Cr3InSe2S4 (space group Imm2, no. 44) was studied in r²SCAN (remark: the magnetic order is undecided), where its net magnetic moment equals 9.0 μB per formula unit. FeAl2O4 (space group Fd-3m) was studied in HSEsol (remark: in its own antiferromagnetic order), where its total magnetic moment equals 0.00 μB/formula unit. CoAgCs2F6 (space group I4/mmm, no. 139) was studied in r²SCAN+U, where its total spin moment equals 0.00 μB/formula unit. RuTi4S8 (space group C2/m, no. 12) was studied in r²SCAN, where its magnetic moment equals 0.00 μB per formula unit. NbSe2 (space group P-6m2, no. 187) was studied in vdW-DF-cx, where its magnetic moment equals 0.00 μB/formula unit. Within r²SCAN, Be2Ru (space group Fd-3m, no. 227) is found to have a net magnetic moment of 0.6 μB per formula unit. W3VSe7Te (space group P3m1, no. 156) was studied in r²SCAN+rVV10 (remark: another spin order may be lower), where its magnetic moment equals 0.97 μB per formula unit. Cr2Ni3O8 (space group R-3m, no. 166) was studied in r²SCAN+U (remark: the magnetic order is undecided), where its net magnetic moment equals 4.00 μB per formula unit. Within GGA-PBE, ScMnPd6 (space group Fm-3m) is found to have a total magnetic moment per formula unit of 4.1 μB. Within HSE, WTa3TiB5O20 (space group I41md, no. 109) is found to have a total spin moment per formula unit of 0.00 μB. B2 GdMg was studied in GGA-PBEsol, where its net magnetic moment equals 7.62 μB per formula unit. (CH3Cl)2(Cl2) (space group P21/c, no. 14) was studied in rev-vdW-DF2, where its magnetic moment equals 0.00 μB per formula unit. Within r²SCAN, GaBeNb3 (space group Pmc21, no. 26) is found to have a net magnetisation per formula unit of 0.00 μ_B. Li3OCl (space group Pm-3m, no. 221) was studied in r²SCAN+rVV10, where its magnetic moment equals 0.00 μB per formula unit. Within r²SCAN, CsNi2As2 (space group I4/mmm) is found to have a magnetic moment per formula unit of 0.00 μB. Within r²SCAN+U, Mn3Co2O9 (space group P-1, no. 2) is found to have a total spin moment per formula unit of 0.00 μB.